{"compound": "Ba5Ag2Au5", "space_group": "C2/m", "method": "DFT-r2SCAN", "mean Bader basin volume (Ba) [Å³]": 28.7, "mean Bader basin volume (Ag) [Å³]": 26.4, "mean Bader basin volume (Au) [Å³]": 36.0}